First-principles data

Within r²SCAN, Mg2CoRuP2 in Ibam is found to have a max. atomic-sphere spin moment m<sub>s</sub> of 0.65 μB.

Within r²SCAN, Mg1 O6 Ru2 in P4<sub>2</sub>/mnm, No. 136 (evaluated at temperature T = 300 K) is found to have an ω at 50% κ<sub>ph</sub> accumulation of 85 cm^-1 and an ω at 90% κ<sub>ph</sub> accumulation of 204 cm^-1.